## Pd(SO4)2·2H2O [P21/c]
DFT (r2SCAN) results
r2SCAN gap without the coupling: 1.92 eV

## O17 P6 Sr2 [P21]
DFT (r2SCAN) results
r2SCAN gap without the coupling: 6.30 eV

## kesterite-type Ag2ZnGeSe4
DFT (r2SCAN) results
r2SCAN gap without the coupling: 0.68 eV

## C14H15N5O [P-1]
DFT (r2SCAN) results
r2SCAN gap without the coupling: 1.48 eV

## H1 I1 Li2 O1 [Pnma]
DFT (r2SCAN) results
r2SCAN gap without the coupling: 4.98 eV

## Li2 O6 Te1 W1 [P21/c]
DFT (r2SCAN) results
r2SCAN gap without the coupling: 4.02 eV

## Cs1 Mg1 O4 P1 [P21/c]
DFT (r2SCAN) results
r2SCAN gap without the coupling: 5.39 eV

## C2H6O2N4 [P21/c]
DFT (r2SCAN) results
r2SCAN gap without the coupling: 3.30 eV

## Ge2O3 [R-3]
DFT (r2SCAN) results
r2SCAN gap without the coupling: 3.27 eV

## TlCuPtCl6 [P312]
DFT (r2SCAN) results
r2SCAN gap without the coupling: 0.11 eV

## Ag4 F6 Zn1 [P4/mnc]
DFT (r2SCAN) results
r2SCAN gap without the coupling: 1.12 eV

## C32H28N2S4 [P-1]
DFT (r2SCAN) results
r2SCAN gap without the coupling: 2.85 eV

## As1 K1 Pb1 [P63mc]
DFT (r2SCAN) results
r2SCAN gap without the coupling: 0.58 eV

## Cd7 Te8 Zn1 [F-43m]
DFT (r2SCAN) results
r2SCAN gap without the coupling: 1.23 eV

## RbAu [Pm-3m]
DFT (r2SCAN) results
r2SCAN gap without the coupling: 0.53 eV

## TaOsSb [F-43m]
DFT (r2SCAN) results
r2SCAN gap without the coupling: 0.79 eV